With HSE06+SOC, we obtain for electrons as charge carriers in Cd4MgSe5 in I-4 a thermoelectric power at 900 K and a carrier density of 1e+18 cm⁻³ of -389 uV/K, a thermoelectric power at 900 K and a carrier density of 1e+19 cm⁻³ of -202 uV/K and a thermoelectric power at 900 K and a carrier density of 1e+20 cm⁻³ of -70 uV/K.
With PBEsol+DMFT, we obtain for GaCr in P21 a calculated Eg of 0.00 eV.
Calculations on In3Au2MgCa2 in Cm with r²SCAN yield an elastic constant C11 of 98.0 GPa, an elastic constant C12 of 39.0 GPa, an elastic constant C13 of 37.9 GPa, an elastic constant C22 of 107 GPa, an elastic constant C23 of 52.1 GPa and an elastic constant C33 of 88.3 GPa.
Calculations on SnPdRhSc in F-43m with r²SCAN yield a calculated Eg of 0.00 eV.
Calculations on Cu4PtSi in C2/m with r²SCAN yield an energy width ΔE of the hyperbolic window of 0.00 eV and an absorptive part ε2 of the interband dielectric function averaged from 800 to 2500 nm of 38.
With r2SCAN shifted to the HSE06 gap, we obtain for double perovskite IrNd2NaO6 (remark: 4f levels left out) a calculated blueshift of the absorption onset from the bandgap of 0.05 eV, an E_onset (direct absorption, α = 10/μm) of 1.71 eV, an absorption coefficient at 589 nm from direct transitions of 7.8 per μm and a maximum theoretical PV efficiency for a 0.5-micrometer-thick absorber (direct absorption only) of 26.7 %.
With r²SCAN, we obtain for AlCuSc in Imma a L* (CIELAB colour) of 78, a CIE a* of 3, a CIELAB b* of 14 and a colour coordinate C* (CIELAB) of 14.
Calculations on RuRhF6 in R-3 with r²SCAN yield a shear modulus μ of 35.7 GPa, a modulus of elasticity of 89.4 GPa, a Poisson's ratio of 0.25, a mass density of 5.50 g/cc, a bulk modulus B of 58.6 GPa and an AU of 3.3.